Simulation summary

compound & symmetry & theory & result \\
\hline
Cu8CoMn7O16 (copper cobalt manganese oxide) & #2 & r²SCAN+U & unit-cell volume (32 atoms) 367.4 Å³ \\
Kr & P63/mmc & HSE06+D3 & unit-cell volume 111.5 Å³; number of atoms in the cell 2 \\
TiSiC2 & #186 & PET-OMat-S (machine-learned potential) & unit-cell volume (Z = 2) 95.36 Å³; volume per atom 11.92 Å³ \\
La2Ni3ZnSb4 (lanthanum nickel zinc antimonide) & #115 & PBEsol & unit-cell volume 203.7 Å³; number of formula units Z 1 \\
SnGe3Pb6 & #119 & MACE-MPA-0 (machine-learned potential) & unit-cell volume 712.9 Å³; number of formula units Z 2 \\
Sn2HfTe6 & C2/m & optPBE-vdW & unit-cell volume (Z = 2) 600.8 Å³; volume per atom 33.38 Å³ \\
LuNi2Ge2 (lutetium nickel germanide) & #139 & r²SCAN & unit-cell volume 154.1 Å³; number of formula units Z 2 \\
MgMnCl4 (magnesium manganese chloride) & #10 & r²SCAN+U & unit-cell volume (6 atoms) 142.6 Å³; volume per atom 23.76 Å³ \\
FeCo4Pt & P6/mmm & r²SCAN & unit-cell volume 71.62 Å³; number of formula units Z 1 \\
SrMgSe4 (strontium magnesium selenide) & #23 & r²SCAN+D3(BJ)-ATM & unit-cell volume 306.4 Å³; number of formula units Z 2 \\
KRhP2O7 & #14 & r²SCAN+rVV10 & unit-cell volume 565.4 Å³; number of formula units Z 4; volume per atom 12.85 Å³ \\
Zn3TeS2 & Cmc21 & Stillinger-Weber (force field) & unit-cell volume 545.7 Å³; number of atoms in the cell 24 \\